orthorhombic Y$_{3}$As$_{2}$Te (Immm, orthorhombic) by r²SCAN => unit cell volume (12 atoms) 314.2 Å³
hexagonal CrN (P6$_{3}$mc, hexagonal) by MACE-MPA-0 (machine-learned potential) => cell volume 131.5 Å³, number of atoms in the cell 16, volume per atom 8.220 Å³
orthorhombic WRh$_{5}$ (Amm2, orthorhombic) by PET-MAD-S 1.6 (machine-learned potential) => unit cell volume 168.6 Å³, number of formula units Z 2
HgAsO3 (P63/mcm) by r2SCAN+rVV10 => volume of the conventional unit cell (Z = 4) 311.0 Å³
hexagonal Mo$_{3}$SnS$_{8}$ (P$\bar{6}$m2, hexagonal) by GFN1-xTB (tight binding) (remark: doubtful: it relaxed to a cell whose proportions differ from the given one's by over 8%) => unit-cell volume 210.0 Å³, number of formula units Z 1
tetragonal TaNiTi$_{2}$ (P4/mmm, tetragonal) by r²SCAN => cell volume 61.97 Å³, number of atoms in the cell 4
monoclinic TaNb$_{2}$Se$_{6}$H$_{3}$ (Cc, monoclinic) by rVV10 => cell volume 837.3 Å³, number of formula units Z 4
orthorhombic Ba$_{2}$CuO$_{3}$ (Immm, orthorhombic) by GGA-PBEsol => conventional cell volume (Z = 2) 198.7 Å³
ErMo6S8 (R-3) by r²SCAN => unit cell volume (hexagonal axes) 812.2 Å³, number of atoms in the cell 45, volume per atom 18.05 Å³
monoclinic Mg$_{4}$CdBeS$_{3}$Te$_{3}$ (Cm, monoclinic) by GGA-PBEsol => unit cell volume (Z = 2) 617.2 Å³
K2Ti5O10 (Cmcm) by SCAN => unit cell volume (68 atoms) 975.1 Å³
C3Si5 (R3m) by LDA => unit cell volume (hexagonal axes, Z = 3) 279.4 Å³
trigonal SrGaAl$_{2}$As (P3m1, trigonal) by BLYP => unit-cell volume (5 atoms) 128.0 Å³
tetragonal MgPtTeO$_{6}$ (P4$_{2}$nm, tetragonal) by r²SCAN => unit-cell volume (Z = 2) 195.8 Å³
trigonal KHgPaCl$_{6}$ (P$\bar{3}$1c, trigonal) by r2SCAN+rVV10 => unit cell volume 641.7 Å³, number of atoms in the cell 18
CuZnH3 (Pm-3m) by GGA-PBEsol => cell volume 41.38 Å³, number of atoms in the cell 5